Computed values

crystal & space group & system & functional & result \\
\hline
Na3S3Sb & P213 & - & DFT (r2SCAN) & max. thickness-shear k² 1.5 %; highest e31,f under substrate clamping 0.16 C/m²; energy harvesting figure of merit in the optimum orientation 0.25 GPa \\
Cu2Ga2LaY2 & R-3m & - & DFT (r2SCAN) & volume 22.7 Å³ per atom \\
Mo2Se3Te & P-1 & P-1 order with 46% unlike pairs & rVV10 & volume 23.1 Å³ per atom \\
InMn2O5 & Pbam & - & r²SCAN+U & a-axis hole effective mass 1.8 m0; hole effective mass along [010] 2.6 m0; effective hole mass along the crystallographic c axis 6.0 m0 \\
AgBi2FSe3 & P21/m & - & DFT (r2SCAN) & electric field gradient Vzz at Ag 3.26 ×10²¹ V/m²; η of the EFG at Ag 0.90; electric field gradient Vzz at F -5.00 ×10²¹ V/m²; η of the EFG at F 0.35 \\
B2N4Sr3 & Immm & - & DFT (r2SCAN) & magnitude of CQ(N) 0.923 MHz; highest zero-field quadrupole resonance frequency of the N nuclei 0.753 MHz \\
Mg2N2Zr & P-3m1 & - & r²SCAN+rVV10 & PDOS(EF) of zirconium 4d orbitals per eV per atom of Zr 0.45; PDOS(EF) of nitrogen 2p orbitals per eV per atom of N 0.084 \\
Hg2NiRh & P4/mmm & on the lattice of RhNiZn2 & DFT-PBEsol & min. optical phonon freq. at Γ (imag. as negative) 77.67 cm^-1 \\
Ba3P4Ru2 & I4/mmm & - & DFT (r2SCAN) & calculated E_gap 0.00 eV \\
GaHf4Si & I422 & - & DFT (r2SCAN) & formation energy per atom -0.63 eV per atom \\
CoNi3Si4 & P21/m & - & PBEsol+DMFT at 600 K with a fixed double counting & share of the density of states projected onto magnetic ions at the poorer gap edge in dynamical mean-field theory (0 if there is no gap or a wide band sets it) 0.00 % \\
Ir2MgRuY3Zn2 & Amm2 & - & DFT (r2SCAN) & worst-axis ρ0λ 31.9 ×10⁻¹⁶ Ω m² \\